Compound; Symmetry; System; experiment; Functional; Remark; Result
SrSb2HfO6; R3; -; -; PBEsol; -; "lowest optical phonon at the zone centre (negative if imaginary) 60.57 cm⁻¹; mean electronic relative permittivity 4.304; long-wavelength refractive index (mean over directions) 2.075; birefringence (extraordinary less ordinary index) -0.092"
VMg5O6; C2/m; -; -; HSE06; -; calculated least direct gap 3.33 eV
ZnMg2Te3; Cc; -; -; Boltzmann equation in r2SCAN; -; "ratio of the best direction's lattice thermal conductivity to the worst's at 300 K by the Boltzmann equation in r2SCAN 1.12; lattice thermal conductivity in its worst direction at 300 K by the Boltzmann equation in r2SCAN 10.14 W/(m K); mean width of the phonons, as a share of their frequency, at 300 K by the Boltzmann equation in r2SCAN 0.92 %; mean lattice thermal conductivity at 300 K by the Boltzmann equation in r2SCAN 10.67 W/(m K); mean lattice thermal conductivity in r2SCAN at 300 K in grains of 50 nm 3.1 W/(m K)"
Rb4SnPbAs4; I222; -; -; HSE06; -; mean distance from Pb to its 4 nearest neighbours 2.719 Å
ZnAuIr; P4/nmm; -; -; r²SCAN; -; "interband ε2 (3 eV) 15; interband ε2 (5 eV) 7.0"
ZnIn2GaSn2; Ibam; 119Sn Mössbauer spectrum; -; r²SCAN; -; "isomer shift against CaSnO3 or SnO2 (Sn) 2.33 mm/s; quadrupole splitting (Sn) -0.31 mm/s; field gradient Vzz (Sn) 3.33 ×10²¹ V/m²; field gradient's asymmetry (Sn) 0.83"
AlGaRu4Fe2; P4/mmm; -; -; r²SCAN; -; net moment 0.00 μB per atom
GeAsTe3; P-31m; p-type conduction; -; r2SCAN + spin-orbit coupling; The undoped crystal's own electrons and holes change the coefficient by 10 μV/K or more up to 10¹⁹ per cm³ at 600 K and up to 10²⁰ at 900 K, and the second set's often at heavier doping and lower temperature too. Those values, of which some even have their sign reversed, hang on the gap, and on giving electrons and holes the same relaxation time. r2SCAN usually makes a gap too narrow. HSE06 gives these bands a gap of 0.53 eV; "Seebeck coefficient at 600 K (doping 1e+18 per cm³) 9 μV/K; Seebeck coefficient at 600 K (doping 1e+19 per cm³) 382 μV/K; Seebeck coefficient at 600 K (doping 1e+20 per cm³) 222 μV/K; Seebeck coefficient at 600 K (doping 1e+21 per cm³) 66 μV/K"
V7Ga8ScO24; P-3m1; -; -; r2SCAN+U; the magnetic order is undecided; "largest atomic moment 1.62 μB; magnetisation 0.39 T; lead of parallel spins over the best other order 0.0 meV per magnetic atom"
CsBrF2; R-3m; -; -; r²SCAN; -; calculated band gap 3.71 eV
Zn4AuPt5; P4/mmm; -; -; r²SCAN; -; states at Fermi level with spin-orbit coupling 0.27 per eV per atom
alpha-boron; -; +2.4% biaxial strain parallel to (0001); unstrained B (phase not stated): band gap 1.55 eV (298 K); OFR2; -; calculated band gap 1.73 eV
MoZnN2 (10-13) surface; P63mc; -; -; r²SCAN; may be polar; surface energy 2.24 J/m²
Al3SiCN3; Pm; -; -; PET-OMat-S (machine-learned potential); -; energy of formation -1.11 eV per atom
P21/m V2O5(001) on F-43m BP(111)B; -; -; -; r2SCAN+rVV10; -; "work of separation 1.53 J/m²; shortest distance across 1.32 Å; interface dipole 2.14 eV"
VMgAgCl6; P-31c; -; -; r2SCAN+U; -; mean electron mass 17.00 electron masses